First-principles data

- ordered W₀.₅Mo₀.₅Te₂ (space group P-6m2, no. 187): HSE06+D3 calculated Eg (direct) 1.49 eV, bandgap calculated with spin–orbit coupling (SOC) 0.85 eV, crystal density 9.23 g/cc, energy relative to the most stable decomposition products 33 meV/atom
- K₂VBr₄F₂ (space group I4/mmm, no. 139): HSE06 calculated Eg (direct) 2.50 eV
- ordered Hf₀.₂₅Zr₀.₇₅Se₂ (space group R-3m, no. 166): HSE06 calculated Eg (direct) 0.89 eV, bandgap calculated with spin–orbit coupling (SOC) 0.70 eV, calculated direct gap Eg,dir with spin-orbit coupling included 0.70 eV
- CsNaSiH₆ (space group P312, no. 149): HSE06 calculated Eg (direct) 3.11 eV, bandgap calculated with spin–orbit coupling (SOC) 2.96 eV
- ZnAlSbTe (space group Pmn2₁, no. 31): HSE06 calculated Eg (direct) 2.22 eV
- CeZr₂F₁₁ (space group Ibam, no. 72): HSE06 calculated Eg (direct) 4.26 eV
- Rb2ZnI4 (space group P21/m): HSE06 calculated Eg (direct) 4.06 eV, bandgap calculated with spin–orbit coupling (SOC) 3.85 eV
- Cs₂NaInBi₂ (space group Ibam, no. 72): HSEsol calculated Eg (direct) 0.84 eV, bandgap calculated with spin–orbit coupling (SOC) 0.16 eV, crystal density 5.67 g/cc
- Lu₅Y₃O₁₂ (space group I2₁2₁2₁, no. 24): r2SCAN calculated Eg (direct) 4.36 eV
- Na₃SmY₂S₆ (space group C2/m, no. 12): HSE06 (remark: 4f levels left out) calculated Eg (direct) 3.55 eV
- RbNaZn2F6 (space group P4/mmm): HSE06 calculated Eg (direct) 7.73 eV, bandgap calculated with spin–orbit coupling (SOC) 6.09 eV
- CsUMoO6 (space group Imma): HSE06 calculated Eg (direct) 0.44 eV